Simulation summary

When half-Heusler NbRuSb (space group F-43m) is calculated with r2SCAN meta-GGA, the magnetic moment is 0.00 μB per formula unit.
We ran r2SCAN meta-GGA on LaW<sub>6</sub>N<sub>9</sub> (space group P-62m) and found that its magnetic moment is 0.00 μB per formula unit.
When Co<sub>10</sub>SiGe (space group Imm2) is calculated with AM05 (remark: another spin order may be lower), the magnetic moment is 13.67 μB per formula unit.
When ReTeSe (space group P-1) is calculated with r2SCAN+rVV10, the magnetic moment is 0.00 μB per formula unit.
We ran rev-vdW-DF2 on distrontium nitride (space group R-3m) and found that its magnetic moment is 0.00 μB per formula unit.
We ran r2SCAN meta-GGA on Sc5As2 (space group C2/c) and found that its magnetic moment is 1.45 μB per formula unit.
When VBO<sub>4</sub> (space group P2/c) is calculated with r2SCAN+U, the magnetic moment is 0.00 μB per formula unit.
We ran r2SCAN meta-GGA on Ba<sub>6</sub>PbCo<sub>2</sub>W<sub>3</sub>O<sub>18</sub> (space group P-3m1) and found that its magnetic moment is 0.00 μB per formula unit.
When Sc<sub>6</sub>TiS<sub>8</sub> (space group Fm-3m) is calculated with r2SCAN meta-GGA, the magnetic moment is 0.00 μB per formula unit.
We ran r2SCAN meta-GGA on Co<sub>3</sub>Rh<sub>12</sub>Ga (space group Im-3m) and found that its magnetic moment is 10.96 μB per formula unit.
When Mg<sub>2</sub>GeTeBr<sub>4</sub> (space group P-3m1) is calculated with r2SCAN+rVV10, the magnetic moment is 0.00 μB per formula unit.
We ran r2SCAN meta-GGA on LaBi<sub>2</sub>O<sub>4</sub>Cl (space group P4/mmm) and found that its magnetic moment is 0.00 μB per formula unit.
We ran r2SCAN+rVV10 on NaBiTe2 (space group Fd-3m) and found that its magnetic moment is 0.00 μB per formula unit.
When calcium iridate (space group Cmcm) is calculated with HSE03 (remark: doubtful; other calculations of this phase find no net moment), the magnetic moment is 1.0 μB per formula unit.
When barium carbodiimide (space group R-3m) is calculated with DFT (PBE), the magnetic moment is 0.00 μB per formula unit.
When Sc<sub>4</sub>SnS<sub>2</sub> (space group R-3m) is calculated with r2SCAN meta-GGA, the magnetic moment is 0.00 μB per formula unit.
We ran r2SCAN+rVV10 on WVS2Te2 (space group P3m1) (remark: another spin order may be lower) and found that its magnetic moment is 1.00 μB per formula unit.
When CaMn<sub>3</sub>O<sub>6</sub> (space group R3) is calculated with r2SCAN meta-GGA, the magnetic moment is 0.00 μB per formula unit.
We ran DFT-LDA on Mn<sub>3</sub>Sn (space group P6<sub>3</sub>/mmc) (remark: other calculations of this phase find no net moment) and found that its magnetic moment is 4.33 μB per formula unit.
When NiCoS<sub>2</sub> (space group P-4m2) is calculated with r2SCAN+rVV10 (remark: not the ground state), the magnetic moment is 2.21 μB per formula unit.
When Na<sub>6</sub>MgCH<sub>4</sub>I<sub>8</sub> (space group F-43m) is calculated with r2SCAN meta-GGA, the magnetic moment is 0.00 μB per formula unit.
We ran revPBE+D3 on Na2IrO3 (space group C2/m) and found that its magnetic moment is 1.00 μB per formula unit.
We ran PBE+U on cobalt thiophosphate (space group C2/m) (remark: in its own antiferromagnetic order) and found that its magnetic moment is 0.00 μB per formula unit.
We ran r2SCAN+rVV10 on GdTe3 (space group Cmcm) and found that its magnetic moment is 0.00 μB per formula unit.
When Cr<sub>5</sub>Fe<sub>3</sub>O<sub>14</sub> (space group P31m) is calculated with r2SCAN meta-GGA (remark: another spin order may be lower), the magnetic moment is 20.00 μB per formula unit.
When CuMgP<sub>2</sub>O<sub>7</sub> (space group P-1) is calculated with r2SCAN+U, the magnetic moment is 0.00 μB per formula unit.
When β-iron monoboride (space group Pnma) is calculated with WC, the magnetic moment is 1.15 μB per formula unit.
When NaMgH2 (space group P4/mmm) is calculated with r2SCAN meta-GGA, the magnetic moment is 0.00 μB per formula unit.
We ran r2SCAN+rVV10 on Zn<sub>8</sub>B<sub>12</sub>O<sub>25</sub> (space group Amm2) and found that its magnetic moment is 0.00 μB per formula unit.
When Ba<sub>3</sub>AlN<sub>3</sub> (space group P2<sub>1</sub>/c) is calculated with r2SCAN+rVV10, the magnetic moment is 0.00 μB per formula unit.
We ran DFT (PBE) on CrVO4-type iron(III) vanadate (remark: not the ground state) and found that its magnetic moment is 4.99 μB per formula unit.
When Mn<sub>2</sub>Fe<sub>3</sub>Pt<sub>4</sub>Ni<sub>3</sub> (space group Amm2) is calculated with DFT (PBE) (remark: another spin order may be lower), the magnetic moment is 19.09 μB per formula unit.